Calculated properties

crystal; space group; method; reflectivity at 450 nm [%]; reflectivity at 550 nm [%]; reflectivity at 633 nm [%]; reflectivity at 650 nm [%]
NbFe₄P₂; No. 136; r²SCAN; 52; 55; 54; 54
RuRhAlSi; No. 216; r²SCAN; 43; 42; 44; 45
ordered Hf₁.₅Zr₀.₅Al; No. 42; r²SCAN; 51; 51; 46; 46
Cu4Au3In; Pmma; r²SCAN; 55; 68; 80; 81